DFT results

With PBEsol + SOC, we obtain for IrAl4Ge [I41/amd] a plasma energy (a) of 4.5 eV and a plasma energy (c) of 4.6 eV.
Calculations on a neutral In vacancy (next to 3 As and 1 P) in In3Ga4P4As3 [R3m] (42-atom cell, from the pure elements) with PET-OMat-S (machine-learned potential) yield a defect formation energy of 2.32 eV.
Calculations on ordered LiTlS0.5Te1.5 [C2] with DFT (PBEsol) yield a volume of 30.4 Å³/atom.
Calculations on the (102) surface of Cu2InGaSe4 [I-4] (ending in half a plane of Se over Se, from the bulk band edges) with r2SCAN meta-GGA yield a surface ionization energy of 5.13 eV.
Calculations on Ge on Zn's site in CdZnGe2P4 [I-4] (in the growth that favours it most) with r²SCAN with HSE06 band edges yield a formation energy with Fermi level in mid gap of 1.07 eV.
Calculations on Ta3NbW [C2/m] with r2SCAN meta-GGA yield a volume of 17.5 Å³/atom.
With r²SCAN+rVV10, we obtain for amorphous Hf17.6Zr13.2La3O66.2 (remark: a learned potential made the glass) an electronic dielectric constant of 4.49 and a static dielectric constant of 21.1.
With r²SCAN with HSE06 band edges, we obtain for Li_Nb in Li8Nb2O9 [P-1] (on the 2i (0.14, 0.12, 0.86) site) (remark: further charges may be stable) a zero phonon line (electron capture at charge -1) of 2.57 eV, a relaxation energy (electron capture at charge -1) of 1.70 eV, a mean phonon energy (electron capture at charge -1) of 60 meV, a lower bound on the Huang Rhys factor (electron capture at charge -1) of 28.4, a classical barrier to nonradiative capture (electron capture at charge -1) of 0.11 eV and an emission peak if radiative (electron capture at charge -1) of 0.88 eV.
With DFT-LDA, we obtain for titanium orthosilicate (TiSiO4) [I41/a] (uniaxial strain ε = +1.5% along [110]) a calculated smallest direct gap of 2.418 eV.
Calculations on holes in CdI2-type magnesium diiodide [P-3m1] with r²SCAN + SOC yield a highest power factor over relaxation time (300 K) of 9.1 ×10¹⁰ W/(m K² s), a highest power factor over relaxation time (600 K) of 24 ×10¹⁰ W/(m K² s) and a highest power factor over relaxation time (900 K) of 38 ×10¹⁰ W/(m K² s).
Calculations on Cs2K2OAt2 [I4/mmm] with DFT (PBEsol) (remark: doubtful) yield a static permittivity of 7.4.
Calculations on Fe3Al2Si4 (001) [Cmcm] on AlGaN2 (010) [Pmc21] [wurtzite (10-10)] with r²SCAN+rVV10 yield a shortest distance across of 1.88 Å and an interface dipole of -0.54 eV.
With r2SCAN meta-GGA, we obtain for cubic yttrium(III) hydride a states at the Fermi level of 0.068 per eV per atom.
With r²SCAN+rVV10, we obtain for C8H16F4O2Te [P-1] an electrons per atom (filled shells, Te 5s) of 1.6, a band centre from the valence band top (filled shells, Te 5s) of -8.44 eV, an electrons per atom (filled shells, Te 5p) of 1.5, a band centre from the valence band top (filled shells, Te 5p) of -5.46 eV, an electrons per atom (filled shells, F 2p) of 5.6 and a band centre from the valence band top (filled shells, F 2p) of -3.95 eV.
Calculations on CuAlP2Se6 [R3] with r²SCAN+rVV10 yield a bulk modulus of 31 GPa.
Calculations on MoPtSi [Cmmm] with r2SCAN meta-GGA yield a volume of 14.6 Å³/atom.
With r2SCAN meta-GGA, we obtain for strontium nitride hydride (Sr2NH) [R-3m] (at a temperature of 300 K) a lattice thermal conductivity (a) of 8.8 W/(m K), a lattice thermal conductivity (b) of 8.8 W/(m K) and a lattice thermal conductivity (c) of 4.2 W/(m K).
Calculations on Hf2Co7 [Fmmm] with r2SCAN meta-GGA yield a site moments (Hf) of -0.28 μB.
With HSE06 hybrid DFT, we obtain for FrKCl2 [R-3m] a lowest optical phonon at the zone centre (negative if imaginary) of 56.72 cm⁻¹.
With DFT (PBEsol), we obtain for Mg3HgSe4 [R-3m] (remark: without LO-TO splitting) a top optical phonon of 312 cm-1.
Calculations on Ag5Al4 [Immm] (under biaxial strain of +1.2% in the (010) plane) with EAM (force field) yield an energy relative to the unstrained cell of 2.114 meV/atom and a mean in-plane stress, positive in tension of 1.631 GPa.
With HSE06 hybrid DFT, we obtain for stannite Cu2ZnGeSe4 [I-42m] an energy of formation of -0.49 eV/atom.
With r²SCAN+U, we obtain for ilmenite-type MgMnO3 an energy of formation of -2.39 eV/atom.
With r²SCAN+U, we obtain for CdFeNpO6 [P42nm] a volume of 12.7 Å³/atom.